Computed values

Ta2Mo2CN in Pm was studied in PBEsol+DMFT, where its Sommerfeld constant equals 6.252 mJ/(mol K²).
cubic YHg in Pm-3m was studied in r2SCAN, where its vibrational entropy S_vib at T = 50 K equals 23.8 J/(mol K), its vibrational entropy S_vib at T = 100 K equals 50.4 J/(mol K), its vibrational entropy S_vib at T = 200 K equals 82.4 J/(mol K), its vibrational entropy S_vib at T = 298 K equals 101.8 J/(mol K), its vibrational entropy S_vib at T = 600 K equals 136.4 J/(mol K) and its vibrational entropy S_vib at T = 1000 K equals 161.8 J/(mol K).
Within r²SCAN+DMFT at 600 K with a fixed double counting, paramagnetic, vanadium aluminum carbide MAX phase is found to have a DMFT bandgap Eg in the PM phase of 0.0 eV, a DFT+DMFT mass enhancement factor of 1.20, a Sommerfeld constant per formula unit calculated within DMFT of 7.0 mJ/(mol K²), a largest instantaneous local magnetic moment along one axis from DMFT of 1.77 μB and a largest persistent on-site moment along one axis in the paramagnetic DMFT solution of 0.10 μB. When V2AlC (P63/mmc) is measured, the band gap is 0 eV (MAX phase, a metal, no gap) and the Sommerfeld coefficient is 9.08 mJ/(mol K²) (MAX phase, low-temperature heat capacity).
Within PBEsol+DMFT, tetragonal CoPt4Ni in P4/mmm is found to have a Sommerfeld constant of 76.26 mJ/(mol K²).
monoclinic Cu2MoO5 in C2/m was studied in a learned potential, harmonic, at constant volume, without any electrons' part, on a structure that the potential relaxed and DFT didn't, where its MLIP harmonic CV(298 K) equals 151.2 J/(mol K).
BaAgF6 in R-3m was studied in r2SCAN, where its energy above the ground-state hull equals 88 meV per atom, its cohesive energy (E_coh) equals 3.44 eV per atom, its DOS(EF) equals 0.37 per eV per atom, its bare electronic specific heat coefficient γ equals 6.88 mJ/(mol K²) and its crystallographic density Dx equals 4.88 g/cc.
orthorhombic Hf2Nb2C3N in Pmmm was studied in PBEsol, where its wavenumber of the lowest-lying optical phonon at the Brillouin zone centre (negative if imaginary) equals 135.2 cm^-1, its direction-averaged CLTE at 300 K equals 5.590 ×10⁻⁶ K⁻¹, its average Grüneisen parameter at 300 K equals 1.726, its molar heat capacity at constant pressure and 300 K equals 152.64 J/(mol K) and its S(298.15 K) equals 154.00 J/(mol K).
Within r²SCAN+rVV10, trigonal Ni2PdTe6 in P-31m is found to have an energy above the ground-state hull of 4 meV per atom, a cohesive energy (E_coh) of 3.53 eV per atom, a DOS(EF) of 0.46 per eV per atom, a bare electronic specific heat coefficient γ of 9.81 mJ/(mol K²), a crystallographic density Dx of 7.84 g/cc and a formation energy with SOC of -0.273 eV per atom.
Within r2SCAN, rhombohedral Ti2MnPdSb2 in R3m is found to have an energy above the ground-state hull of 30 meV per atom, a cohesive energy (E_coh) of 4.16 eV per atom, a DOS(EF) of 0.36 per eV per atom, a bare electronic specific heat coefficient γ of 5.10 mJ/(mol K²), a crystallographic density Dx of 7.21 g/cc and a formation energy with SOC of -0.527 eV per atom.
hexagonal LaNi3Cu2 in P6/mmm was studied in PBEsol+DMFT, where its Sommerfeld constant equals 12.096 mJ/(mol K²). As measured, it has a Sommerfeld coefficient of 16.14 mJ/(mol K²) (Haucke compound, polycrystal, low-temperature calorimetry).
tetragonal Ti2RuCu in P4/mmm was studied in r2SCAN, where its energy above the ground-state hull equals 64 meV per atom, its cohesive energy (E_coh) equals 5.32 eV per atom, its DOS(EF) equals 0.97 per eV per atom, its bare electronic specific heat coefficient γ equals 9.16 mJ/(mol K²) and its crystallographic density Dx equals 7.55 g/cc.
Within r2SCAN, PtSn alloyed with Pb at 5 of 10 Sn positions is found to have a volume change vs. the unreacted elements of -4.59 %, a formation enthalpy of -0.489 eV/atom and a signed distance to the convex hull of competing phases (negative if stable) of -0.0020 eV/atom.
Within r2SCAN, V12IrPt3 in Pmmm is found to have an energy above the ground-state hull of 3 meV per atom, a cohesive energy (E_coh) of 5.52 eV per atom, a DOS(EF) of 1.06 per eV per atom, a bare electronic specific heat coefficient γ of 39.8 mJ/(mol K²), a crystallographic density Dx of 10.55 g/cc and a formation energy with SOC of -0.517 eV per atom.
monoclinic Tl4Br3F2 in C2/m was studied in r²SCAN+rVV10, where its energy above the ground-state hull equals 70 meV per atom, its cohesive energy (E_coh) equals 2.99 eV per atom, its DOS(EF) equals 0.42 per eV per atom, its bare electronic specific heat coefficient γ equals 8.91 mJ/(mol K²), its crystallographic density Dx equals 7.35 g/cc and its formation energy with SOC equals -1.181 eV per atom.
Within r2SCAN, cubic C (carbon) in Fd-3m is found to have a constant-volume heat capacity at 50 K of 0.0 J/(mol K), a constant-volume heat capacity at 100 K of 0.2 J/(mol K), a constant-volume heat capacity at 200 K of 2.3 J/(mol K), a constant-volume heat capacity at 298 K of 6.0 J/(mol K), a constant-volume heat capacity at 600 K of 15.9 J/(mol K) and a constant-volume heat capacity at 1000 K of 21.0 J/(mol K). Measurements on C (Fd-3m) find a heat capacity of 6.03 J/(mol K) (diamond, 293 K, CVD diamond).
monoclinic Ta5Ru6In in P2/m was studied in r2SCAN, where its energy above the ground-state hull equals 60 meV per atom, its cohesive energy (E_coh) equals 7.03 eV per atom, its DOS(EF) equals 0.65 per eV per atom, its bare electronic specific heat coefficient γ equals 18.4 mJ/(mol K²), its crystallographic density Dx equals 14.23 g/cc and its formation energy with SOC equals -0.379 eV per atom.
monoclinic Ca3RhSn3 in C2/m was studied in r2SCAN, where its energy above the ground-state hull equals 2 meV per atom, its cohesive energy (E_coh) equals 3.82 eV per atom, its DOS(EF) equals 0.45 per eV per atom, its bare electronic specific heat coefficient γ equals 7.42 mJ/(mol K²), its crystallographic density Dx equals 5.13 g/cc and its formation energy with SOC equals -0.749 eV per atom.
Within r²SCAN+rVV10, orthorhombic CoCrSe2 in Pmm2 is found to have a constant-volume heat capacity at 50 K of 28.4 J/(mol K), a constant-volume heat capacity at 100 K of 60.4 J/(mol K), a constant-volume heat capacity at 200 K of 86.0 J/(mol K), a constant-volume heat capacity at 298 K of 92.8 J/(mol K), a constant-volume heat capacity at 600 K of 98.0 J/(mol K) and a constant-volume heat capacity at 1000 K of 99.2 J/(mol K).
Within r2SCAN, BaRu4Sb12 in Im-3 is found to have an energy above the ground-state hull of 0.0 meV per atom, a cohesive energy (E_coh) of 3.79 eV per atom, a DOS(EF) of 0.38 per eV per atom, a bare electronic specific heat coefficient γ of 15.1 mJ/(mol K²), a crystallographic density Dx of 8.07 g/cc and a formation energy with SOC of -0.389 eV per atom. Experiment gives it a Sommerfeld coefficient of 9 mJ/(mol K²) (filled skutterudite, C/T extrapolated to 0 K).
orthorhombic Ca2LaNi in Amm2 was studied in r2SCAN, where its energy above the ground-state hull equals 65 meV per atom, its cohesive energy (E_coh) equals 3.25 eV per atom, its DOS(EF) equals 0.78 per eV per atom, its bare electronic specific heat coefficient γ equals 7.36 mJ/(mol K²) and its crystallographic density Dx equals 3.52 g/cc.
Within r2SCAN, hexagonal Mo5N6 in P63/mcm is found to have an energy above the ground-state hull of 0.0 meV per atom, a cohesive energy (E_coh) of 5.77 eV per atom, a DOS(EF) of 0.08 per eV per atom, a bare electronic specific heat coefficient γ of 2.2 mJ/(mol K²) and a crystallographic density Dx of 8.17 g/cc.
Li3Ag2Ge3 in Pn-3m was studied in r2SCAN, where its energy above the ground-state hull equals 127 meV per atom, its cohesive energy (E_coh) equals 2.88 eV per atom, its DOS(EF) equals 0.18 per eV per atom, its bare electronic specific heat coefficient γ equals 3.44 mJ/(mol K²) and its crystallographic density Dx equals 5.82 g/cc.
75SiO2·25TiO2 glass was studied in r²SCAN+rVV10 (remark: a learned potential made the glass), where its vibrational contribution to the entropy at 300 K equals 1.84 k_B per atom and its zero-point vibrational energy (ZPVE) equals 97.5 meV per atom.
non-crystalline Mo50Ni50 was studied in r2SCAN (remark: a learned potential made the glass; some cells are partly ordered), where its Fermi-level density of states equals 0.94 per eV per atom and its bare electronic specific heat coefficient equals 2.6 ×10⁻⁴ k_B/K per atom.
orthorhombic Mg2Ir2In in Immm was studied in r2SCAN, where its energy above the ground-state hull equals 66 meV per atom, its cohesive energy (E_coh) equals 4.36 eV per atom, its DOS(EF) equals 0.32 per eV per atom, its bare electronic specific heat coefficient γ equals 3.75 mJ/(mol K²), its crystallographic density Dx equals 10.08 g/cc and its formation energy with SOC equals -0.333 eV per atom.
Within r²SCAN, harmonic, at constant volume, monoclinic CoNi4Be8 in C2/m is found to have a CV(298 K) from r2SCAN harmonic phonons of 239 J/(mol K).
L12 scandium trialuminide (ScAl3) in Pm-3m was studied in r2SCAN, where its constant-volume heat capacity at 50 K equals 7.6 J/(mol K), its constant-volume heat capacity at 100 K equals 39.6 J/(mol K), its constant-volume heat capacity at 200 K equals 76.4 J/(mol K), its constant-volume heat capacity at 298 K equals 88.0 J/(mol K), its constant-volume heat capacity at 600 K equals 96.8 J/(mol K) and its constant-volume heat capacity at 1000 K equals 98.8 J/(mol K).
Within r²SCAN, harmonic, tetragonal GeS2 (germanium disulfide) in I-42d is found to have an edge wavenumber ratio ν_high/ν_low for the first gap in the r2SCAN lattice vibration spectrum (1 in the absence of a gap) of 1.49, a zero-point energy (r2SCAN) of 43.8 meV per atom and a r2SCAN phonon entropy Sph(298 K) of 85.8 J/(mol K). As measured, GeS2 (phase not stated) has a standard entropy of 87.446 J/(mol K) (298.15 K).
Within r2SCAN, monoclinic Ag4Zn2F9 in C2/c is found to have an energy above the ground-state hull of 50 meV per atom, a cohesive energy (E_coh) of 3.21 eV per atom, a DOS(EF) of 0.50 per eV per atom, a bare electronic specific heat coefficient γ of 17.5 mJ/(mol K²) and a crystallographic density Dx of 5.74 g/cc.
Within PBEsol+DMFT, Co2Pt3Ni2 in Cm is found to have a Sommerfeld constant of 134.12 mJ/(mol K²).
Within r²SCAN+rVV10, monoclinic NiSc3I3 in P21/m is found to have an energy above the ground-state hull of 21 meV per atom, a cohesive energy (E_coh) of 4.12 eV per atom, a DOS(EF) of 0.35 per eV per atom, a bare electronic specific heat coefficient γ of 5.81 mJ/(mol K²), a crystallographic density Dx of 4.92 g/cc and a formation energy with SOC of -0.979 eV per atom.
orthorhombic ordered Ta0.5Nb0.5Mo3 in Amm2 was studied in r2SCAN, where its energy above the ground-state hull equals 27 meV per atom, its cohesive energy (E_coh) equals 6.11 eV per atom, its DOS(EF) equals 0.41 per eV per atom, its bare electronic specific heat coefficient γ equals 3.92 mJ/(mol K²), its crystallographic density Dx equals 10.93 g/cc and its formation energy with SOC equals -0.090 eV per atom.